DFT results

* HfPt₉Ga₂ [P4/mmm]: r²SCAN unit cell volume 184.0 Å³, number of atoms in the cell 12
* Ru₄NbC₃N₂ [R3̄m]: GGA-PBEsol unit cell volume (hexagonal axes, Z = 3) 304.7 Å³
* V₃C₂ [Cmcm]: r²SCAN unit cell volume 194.0 Å³, number of formula units Z 4
* BaPb₄Te₂S₃ [Imm2]: PET-OMat-S (machine-learned potential) unit cell volume (Z = 2) 636.5 Å³, volume per atom 31.82 Å³
* Ti₂WCu [P4/mmm]: rMS-RPBEl unit cell volume (Z = 1) 61.03 Å³
* Heusler TiFe2Sn [Fm-3m]: HSE unit cell volume 211.8 Å³, number of atoms in the cell 16
* Cu₂Au [Cmcm]: r²SCAN+SOC unit cell volume (12 atoms) 162.2 Å³
* ZrRuSi [Pnma]: MACE-MPA-0 (machine-learned potential) unit cell volume 197.5 Å³, number of formula units Z 4, volume per atom 16.46 Å³
* Ga2NP [P3m1]: LDA unit cell volume 61.28 Å³, number of atoms in the cell 4, volume per atom 15.32 Å³
* TaP [I4₁md]: revTPSS unit cell volume 124.2 Å³, number of atoms in the cell 8
* Ta₂WN₂ [I4/mmm]: r²SCAN unit cell volume 117.6 Å³, number of formula units Z 2, volume per atom 11.76 Å³
* NaNbTe₂ [P6₃/mmc]: r²SCAN+rVV10 unit cell volume 200.5 Å³, number of atoms in the cell 8
* Hf₅Fe₆Al [Immm]: r²SCAN unit cell volume (Z = 2) 349.9 Å³
* UCuGe [P6̄m2]: optPBE-vdW unit cell volume (Z = 1) 58.69 Å³, volume per atom 19.56 Å³
* Na₂SrS₂ [P3̄m1]: LDA unit cell volume (5 atoms) 115.5 Å³
* AlTeI [R3̄m]: r²SCAN+rVV10 unit cell volume (hexagonal axes) 636.3 Å³, number of atoms in the cell 18
* LaAgAu [C2/m]: r²SCAN unit cell volume 288.5 Å³, number of formula units Z 4, volume per atom 24.04 Å³
* RuIr [P6̄m2]: SevenNet-0 (machine-learned potential) unit cell volume 28.51 Å³, number of atoms in the cell 2
* Ni₃RhGe₈ [Pm3̄m]: r²SCAN unit cell volume (12 atoms) 188.2 Å³
* PH₄F [P4/nmm]: r²SCAN+D4 unit cell volume 96.84 Å³, number of formula units Z 2
* Ga₂PAs [P3m1]: GGA-PBEsol unit cell volume 85.31 Å³, number of formula units Z 1, volume per atom 21.33 Å³
* Si₂O₃Br₂ [I2₁3]: r²SCAN unit cell volume (28 atoms) 635.6 Å³
* InAl₃P₄ [Pm]: GGA-PBEsol unit cell volume 172.6 Å³, number of formula units Z 1
* Os₂SiB₂ [I4/mmm]: r²SCAN unit cell volume (Z = 2) 105.7 Å³